DFT results

Crystal, Symmetry, Case, Method, Remark, Result
Al0.0625Ga0.9375N/In0.1875Ga0.8125N on GaN(0001), -, -, HSE06 + spin-orbit coupling, -, CBO (In0.1875Ga0.8125N relative to Al0.0625Ga0.9375N) -0.595 eV; theoretical energy gap of Al0.0625Ga0.9375N 3.346 eV; theoretical energy gap of In0.1875Ga0.8125N 2.385 eV
Sn2VS5Se, No. 156, at the lattice parameters of ZrSn2S5Se, DFT (LDA), -, density of states N(E) averaged over approximately EF ± 0.2 eV 0.444 states/eV per atom; spin polarisation near the Fermi level 85.60 %; max. atomic spin moment ms 1.223 Bohr magnetons
Mg12Sc, No. 139, -, DFT (r2SCAN), -, interband ε2 at 0.5 eV 112; interband ε2 at 0.75 eV 70; interband ε2 at 1 eV 63; interband ε2 at 1.25 eV 52; interband ε2 at 1.5 eV 44; interband ε2 at 2 eV 22
Mg3BiSb, P3m1, -, r2SCAN+rVV10, -, energy above the hull (EAH) 6 meV/atom; crystal binding energy relative to isolated atoms 2.55 eV per atom; crystallographic density Dx 5.02 g/cm^3; E_form (SOC) -0.382 eV per atom
Ga2Fe3Ge, No. 191, (10-10) face, DFT (r2SCAN), -, surface energy 1.56 J/m2
K2Mn(SO4)2·2H2O, No. 2, -, r2SCAN+U, -, shear modulus 16.9 GPa; modulus of elasticity in tension 43.9 GPa; lateral contraction ratio ν 0.30; crystallographic density Dx 2.66 g/cm^3; bulk modulus of elasticity 35.2 GPa; universal anisotropy index A^U 1.1
Zn3(AsO4)2·4H2O, P-1, -, DFT (r2SCAN), -, "single-axis rms displacement u_rms (Zn, 298 K) 0.102 angstrom; single-axis rms displacement u_rms (H, 298 K) 0.173 angstrom; single-axis rms displacement u_rms (As, 298 K) 0.085 angstrom; single-axis rms displacement u_rms (O, 298 K) 0.113 angstrom"
Ti4Lu2O11, No. 15, "Ti monovacancy (VTi), 8f (0.03, 0.48, 0.4)", hybrid DFT (HSE06), -, (4-/2-) defect level above the top of the valence band 2.26 eV; (4-/2-) defect level below the bottom of the conduction band 2.55 eV
NiTi2B2, No. 65, -, DFT (r2SCAN), -, wavelength of the reflectance dip 690 nm; reflectance at the dip minimum 45 %
GaZnAu, No. 216, -, DFT (r2SCAN), -, Fermi-level DOS projected onto Au 5d orbitals (per eV per Au atom) 0.083; Fermi-level DOS projected onto Zn 3d orbitals (per eV per Zn atom) 0.009; Fermi-level DOS projected onto Ga 4s orbitals (per eV per Ga atom) 0.090; Fermi-level DOS projected onto Ga 4p orbitals (per eV per Ga atom) 0.53
AgPd4Y5, No. 123, -, DFT (r2SCAN), -, B0 91 GPa
HgAg3K3Br8, No. 166, -, r2SCAN+rVV10, -, electron occupation of the 3p subshell per potassium atom 6.0; K 3p-band center vs. VBM (occupied states) -12.73 eV; electron occupation of the 4d subshell per silver atom 9.9; Ag 4d-band center vs. VBM (occupied states) -1.84 eV; electron occupation of the 5d subshell per mercury atom 10; Hg 5d-band center vs. VBM (occupied states) -5.97 eV
Tl4O3, No. 11, p-type carriers, r2SCAN + spin-orbit coupling, "The undoped crystal's own electrons and holes change the coefficient by 10 μV/K or more up to 10¹⁸ per cm³ at 900 K, and the second set's often at heavier doping and lower temperature too. Those values hang on the gap, and on giving electrons and holes the same relaxation time. r2SCAN usually makes a gap too narrow. HSE06 gives these bands a gap of 1.19 eV", Seebeck coefficient at 300 K and a carrier concentration of 1e+18 cm⁻³ 510 μV/K; Seebeck coefficient at 300 K and a carrier concentration of 1e+19 cm⁻³ 314 μV/K; Seebeck coefficient at 300 K and a carrier concentration of 1e+20 cm⁻³ 141 μV/K; Seebeck coefficient at 300 K and a carrier concentration of 1e+21 cm⁻³ 66 μV/K
CuBiOSe, No. 129, inner-shell 1s electrons of O atoms, hybrid DFT (HSE06), -, binding energy with respect to the top of the valence band 528.74 eV
PuI3, No. 148, -, r2SCAN+rVV10, -, largest sphere-integrated spin magnetic moment 4.92 Bohr magnetons
CoTi3Sn2P6O24, No. 1, -, r2SCAN+U and HSE06, -, high-frequency relative permittivity 3.45; vibrational part of the static dielectric constant 8.98; refr. index 1.86; Δn 0.032; R (below Eg) 0.090; electronic polarizability 50.4 Å³ per formula unit
P63/mmc NiSb(0001) on P3221 CaIr2P2(0001), -, -, r2SCAN+rVV10, -, shortest nearest-neighbor distance across the interface 2.08 angstrom
Sr5P3H, No. 193, -, r2SCAN+rVV10, -, me* (∥ ab) 1.2 mₑ; c-axis electron effective mass 0.47 mₑ
pyrite PtN2, -, "(110) face, N termination above Pt (out of Pt2N2) and N, from the bulk band edges", hybrid DFT (HSE06), -, CBM depth below vacuum 3.17 eV
GaRhFeTa, No. 216, -, DFT (r2SCAN), -, R(450 nm) 49 %; R(550 nm) 48 %; R(633 nm) 48 %; R(650 nm) 48 %
Na10KCsAs4, No. 12, -, SCAN+rVV10, doubtful: it includes the strain energy of another functional's geometry, formation enthalpy -0.46 eV per atom
Ba2NdCu3O6, P4/mmm, -, DFT (r2SCAN), -, atomic volume 15.0 Å³ per atom
BiIn2NaI6, No. 146, "neutral Na antisite on the In site (NaIn) (site 1 of 2), supercell of 30 atoms", DSH, -, theoretical largest energy gap near the Fermi level 3.135 eV; theoretical E_gap (HOMO-LUMO) 3.135 eV
K2MoO9P2, No. 15, -, r2SCAN shifted to the HSE06 gap, -, n(0) 1.71; high-frequency relative permittivity 2.92; n(589 nm) 1.74; zero-frequency electronic birefringence Δn(0) 0.023; Δn(589 nm) 0.020; Vd 30